First-principles data

| formula | symmetry | system | theory | remark | result |
|---|---|---|---|---|---|
| V2GaC | P63/mmc | +1% uniaxial strain along [1-100], other dimensions held | DFT (r2SCAN) | - | mean nearest-neighbour (NN) spacing 2.184 angstrom; shortest bond length from Ga to its first coordination sphere 2.699 angstrom; longest Ga–neighbour distance in the first coordination sphere 2.939 angstrom |
| UB4 | No. 127 | - | DFT (r2SCAN) | - | reflectivity at 450 nm 40 %; reflectivity at 550 nm 45 %; reflectivity at 633 nm 51 %; reflectivity at 650 nm 51 % |
| BiSbTe3 | No. 160 | - | r2SCAN+rVV10 | - | largest principal value of the r2SCAN BTE lattice thermal conductivity tensor at 300 K 1.85 W/m·K |
| Gd2Fe17C3 | No. 166 | - | DFT (r2SCAN) | - | EFG V_zz (Gd) 15.2 ×10²¹ V/m²; EFG asymmetry parameter η at the Gd site 0.00; modulus of the gadolinium nuclear quadrupole coupling e²Qq/h 468 MHz; frequency of the uppermost Gd NQR line 234 MHz; EFG V_zz (C) 1.09 ×10²¹ V/m²; EFG asymmetry parameter η at the C site 0.19 |
| MnHfO3 | No. 148 | - | r2SCAN+U | - | G 58.1 GPa; modulus of elasticity 156 GPa; Poisson's coefficient ν 0.34; ρ_calc 7.66 g/cm3; modulus of hydrostatic compression 156 GPa; universal elastic anisotropy index 0.67 |
| TiRu3 | Pm-3m | - | hybrid DFT (HSE06) | - | formation enthalpy -0.22 eV atom⁻¹ |
| K2CdGeO4 | No. 82 | - | DFT (r2SCAN) | - | wavenumber of the lowest-lying optical phonon at the Brillouin zone centre (negative if imaginary) 78.69 cm-1; mean high-frequency relative permittivity 3.029; zero-frequency electronic refractive index (directional average) 1.740; linear birefringence (e-ray index minus o-ray index) -0.036 |
| BaCoSi2 | Pmmn | - | DFT (r2SCAN) | - | minimum cobalt–silicon bond distance d_min 2.32 angstrom; minimum barium–silicon bond distance d_min 3.29 angstrom |
| K2(OH)Br | No. 11 | substitutional Se impurity at the Br site (SeBr) | r2SCAN with HSE06 band edges | - | E_CBM - E(+3/+2) 4.72 eV; E(+2/0) - E_VBM 1.14 eV; E_CBM - E(+2/0) 4.03 eV; E(0/-1) - E_VBM 2.45 eV; E_CBM - E(0/-1) 2.72 eV |
| Li2SrI4 | Pnma | - | hybrid DFT (HSE06) | - | calculated minimum direct energy gap 4.24 eV |
| Ba6Mn5O15 | No. 155 | - | DFT (r2SCAN) | - | mean-field ordering temperature 447 K; Weiss temperature -454 K; magnon velocity (minimum) 3.0 km/s |
| SrPd2In | No. 59 | - | DFT (r2SCAN) | - | G 21.5 GPa; modulus of elasticity 56.6 GPa; Poisson's coefficient ν 0.32; ρ_calc 7.24 g/cm3; modulus of hydrostatic compression 50.1 GPa; universal elastic anisotropy index 1.2 |
| BL W2FeCl10 | - | - | r2SCAN+rVV10 | this method failed a lab check: normal stiffness | normal stiffness K_n 54.8 GPa/nm |
| FeAs2(010) (Pnnm)/CsS(011) (Immm) heterojunction | - | - | r2SCAN+rVV10 with HSE06 band edges | - | valence band step from CsS to FeAs2 -0.433 eV; conduction band step from CsS to FeAs2 -1.81 eV |
| La2IrAgZn | P21/m | - | DFT (r2SCAN) | - | 5d-projected local density of states at the Fermi level per eV per lanthanum atom 0.84; 4f-projected local density of states at the Fermi level per eV per lanthanum atom 0.083; 5d-projected local density of states at the Fermi level per eV per iridium atom 0.21; 4d-projected local density of states at the Fermi level per eV per silver atom 0.038; 3d-projected local density of states at the Fermi level per eV per zinc atom 0.007 |
| CaZn2F6 | P-31m | - | DFT (r2SCAN) | - | conduction-band effective mass parallel to the ab plane 0.53 m_0; c-axis electron effective mass 0.59 m_0 |